Q: What does r²SCAN give for the V-Rh-Zn compound VRh4Zn3 [No. 166]?
A: The ΔE_hull is 2 meV atom⁻¹, the cohesive energy is 4.37 eV/atom, the electronic DOS g(E_F) is 0.40 per eV per atom, the Sommerfeld parameter γ from the bare DOS at E_F is 7.60 mJ/(mol K²) and the mass density is 10.27 g/cm³.

Q: What does r²SCAN give for Ag2CuGeS4 [No. 82]?
A: The ΔE_hull is 18 meV atom⁻¹, the cohesive energy is 3.46 eV/atom, the electronic DOS g(E_F) is 0.85 per eV per atom, the Sommerfeld parameter γ from the bare DOS at E_F is 16.08 mJ/(mol K²) and the mass density is 4.81 g/cm³.

Task: estimate the r²SCAN result for Zr4CN [No. 74].
Answer: ΔE_hull 42 meV atom⁻¹, cohesive energy 6.89 eV/atom, electronic DOS g(E_F) 0.41 per eV per atom, Sommerfeld parameter γ from the bare DOS at E_F 5.76 mJ/(mol K²) and mass density 6.43 g/cm³

Task: estimate the r²SCAN result for BaFe4B4 (barium iron boride) [No. 86].
Answer: ΔE_hull 259 meV atom⁻¹, cohesive energy 5.08 eV/atom, electronic DOS g(E_F) 0.24 per eV per atom, Sommerfeld parameter γ from the bare DOS at E_F 5.13 mJ/(mol K²) and mass density 6.37 g/cm³

Task: estimate the r²SCAN result for ScTi2AlN (scandium titanium aluminum nitride) [No. 123].
Answer: ΔE_hull 72 meV atom⁻¹, cohesive energy 5.41 eV/atom, electronic DOS g(E_F) 0.77 per eV per atom, Sommerfeld parameter γ from the bare DOS at E_F 9.05 mJ/(mol K²) and mass density 4.06 g/cm³

Q: What does r²SCAN give for DyRh2Si2 [I4/mmm]?
A: The ΔE_hull is 0.0 meV atom⁻¹, the electronic DOS g(E_F) is 0.43 per eV per atom, the Sommerfeld parameter γ from the bare DOS at E_F is 5.05 mJ/(mol K²) and the mass density is 8.72 g/cm³.

Q: What does r²SCAN give for Sr3NbO6 (strontium niobium oxide) [No. 14]?
A: The ΔE_hull is 93 meV atom⁻¹, the cohesive energy is 5.80 eV/atom, the electronic DOS g(E_F) is 0.31 per eV per atom, the Sommerfeld parameter γ from the bare DOS at E_F is 7.3 mJ/(mol K²) and the mass density is 4.92 g/cm³.

Q: What does r²SCAN give for V2IrSi2 [P4/mbm]?
A: The ΔE_hull is 76 meV atom⁻¹, the cohesive energy is 5.79 eV/atom, the electronic DOS g(E_F) is 0.38 per eV per atom, the Sommerfeld parameter γ from the bare DOS at E_F is 4.45 mJ/(mol K²), the mass density is 8.43 g/cm³ and the formation energy per atom including spin-orbit coupling is -0.621 eV/atom.

Q: What does r2SCAN+U+rVV10 give for Tl2AgMnBr6 (thallium silver manganese bromide) [No. 12]?
A: The ΔE_hull is 33 meV atom⁻¹, the electronic DOS g(E_F) is 0.13 per eV per atom, the Sommerfeld parameter γ from the bare DOS at E_F is 3.1 mJ/(mol K²), the mass density is 6.03 g/cm³ and the formation energy per atom including spin-orbit coupling is -0.813 eV/atom.

Task: estimate the r²SCAN result for RhPt12Cu3 [P4/mmm].
Answer: ΔE_hull 5 meV atom⁻¹, cohesive energy 5.44 eV/atom, electronic DOS g(E_F) 0.92 per eV per atom, Sommerfeld parameter γ from the bare DOS at E_F 34.6 mJ/(mol K²), mass density 18.77 g/cm³ and formation energy per atom including spin-orbit coupling -0.096 eV/atom

Q: What does r²SCAN give for the Ta-Ni-Ir compound Ta2Ni9Ir [No. 2]?
A: The ΔE_hull is 121 meV atom⁻¹, the cohesive energy is 5.57 eV/atom, the electronic DOS g(E_F) is 0.81 per eV per atom, the Sommerfeld parameter γ from the bare DOS at E_F is 22.9 mJ/(mol K²), the mass density is 12.53 g/cm³ and the formation energy per atom including spin-orbit coupling is -0.162 eV/atom.

Q: What does r2SCAN+rVV10 give for TlSe-type InGaSe2?
A: The ΔE_hull is 38 meV atom⁻¹, the cohesive energy is 3.40 eV/atom, the electronic DOS g(E_F) is 0.07 per eV per atom, the Sommerfeld parameter γ from the bare DOS at E_F is 0.64 mJ/(mol K²) and the mass density is 5.67 g/cm³.

Q: What does r²SCAN give for the Y-Ni-In-Ga compound Y3NiIn2Ga3 [No. 189]?
A: The ΔE_hull is 113 meV atom⁻¹, the cohesive energy is 3.97 eV/atom, the electronic DOS g(E_F) is 0.38 per eV per atom, the Sommerfeld parameter γ from the bare DOS at E_F is 7.92 mJ/(mol K²) and the mass density is 6.66 g/cm³.

Task: estimate the r2SCAN+rVV10 result for La3CSb [P63/mmc].
Answer: ΔE_hull 0.0 meV atom⁻¹, cohesive energy 5.42 eV/atom, electronic DOS g(E_F) 0.72 per eV per atom, Sommerfeld parameter γ from the bare DOS at E_F 8.45 mJ/(mol K²), mass density 6.77 g/cm³ and formation energy per atom including spin-orbit coupling -0.780 eV/atom

Task: estimate the r2SCAN+rVV10 result for Cs5PdAuO2 [P4/mmm].
Answer: ΔE_hull 91 meV atom⁻¹, cohesive energy 2.77 eV/atom, electronic DOS g(E_F) 0.73 per eV per atom, Sommerfeld parameter γ from the bare DOS at E_F 15.48 mJ/(mol K²), mass density 5.17 g/cm³ and formation energy per atom including spin-orbit coupling -0.779 eV/atom

Task: estimate the r2SCAN+rVV10 result for Na2CeSnBr8 (sodium cerium tin bromide) [No. 10].
Answer: ΔE_hull 82 meV atom⁻¹, cohesive energy 3.34 eV/atom, electronic DOS g(E_F) 0.71 per eV per atom, Sommerfeld parameter γ from the bare DOS at E_F 20.0 mJ/(mol K²), mass density 4.05 g/cm³ and formation energy per atom including spin-orbit coupling -1.502 eV/atom

Task: estimate the r²SCAN result for SrNiPdAs2 (strontium nickel palladium arsenide) [No. 129].
Answer: ΔE_hull 58 meV atom⁻¹, cohesive energy 3.99 eV/atom, electronic DOS g(E_F) 0.56 per eV per atom, Sommerfeld parameter γ from the bare DOS at E_F 6.60 mJ/(mol K²) and mass density 7.12 g/cm³

Task: estimate the r²SCAN result for Au4SnSb [P1].
Answer: ΔE_hull 49 meV atom⁻¹, cohesive energy 3.26 eV/atom, electronic DOS g(E_F) 0.35 per eV per atom, Sommerfeld parameter γ from the bare DOS at E_F 4.98 mJ/(mol K²), mass density 12.75 g/cm³ and formation energy per atom including spin-orbit coupling -0.007 eV/atom

Q: What does r²SCAN give for the Y-Pd-Pt-Al compound Y2Pd3PtAl4 [No. 115]?
A: The ΔE_hull is 60 meV atom⁻¹, the cohesive energy is 5.02 eV/atom, the electronic DOS g(E_F) is 0.66 per eV per atom, the Sommerfeld parameter γ from the bare DOS at E_F is 15.5 mJ/(mol K²), the mass density is 7.24 g/cm³ and the formation energy per atom including spin-orbit coupling is -0.959 eV/atom.

Q: What does r²SCAN give for the Y-Cu-Ga compound Y4Cu3Ga [No. 25]?
A: The ΔE_hull is 38 meV atom⁻¹, the cohesive energy is 4.21 eV/atom, the electronic DOS g(E_F) is 0.76 per eV per atom, the Sommerfeld parameter γ from the bare DOS at E_F is 14.40 mJ/(mol K²) and the mass density is 5.77 g/cm³.

Task: estimate the r²SCAN result for Sc4Cr2Si3C3 [No. 15].
Answer: ΔE_hull 56 meV atom⁻¹, cohesive energy 5.53 eV/atom, electronic DOS g(E_F) 0.26 per eV per atom, Sommerfeld parameter γ from the bare DOS at E_F 7.4 mJ/(mol K²) and mass density 4.01 g/cm³

Task: estimate the r²SCAN result for BaNiP (barium nickel phosphide) [No. 64].
Answer: ΔE_hull 0.0 meV atom⁻¹, cohesive energy 4.37 eV/atom, electronic DOS g(E_F) 0.03 per eV per atom, Sommerfeld parameter γ from the bare DOS at E_F 0.24 mJ/(mol K²) and mass density 5.59 g/cm³

Task: estimate the r²SCAN result for the Dy-Zn-In compound DyZnIn [No. 194].
Answer: ΔE_hull 0.0 meV atom⁻¹, electronic DOS g(E_F) 0.57 per eV per atom, Sommerfeld parameter γ from the bare DOS at E_F 4.05 mJ/(mol K²) and mass density 8.49 g/cm³

Task: estimate the r²SCAN result for the Sr-Pd-Ga compound Sr2Pd2Ga [No. 43].
Answer: ΔE_hull 0.0 meV atom⁻¹, cohesive energy 3.64 eV/atom, electronic DOS g(E_F) 0.52 per eV per atom, Sommerfeld parameter γ from the bare DOS at E_F 6.15 mJ/(mol K²) and mass density 6.26 g/cm³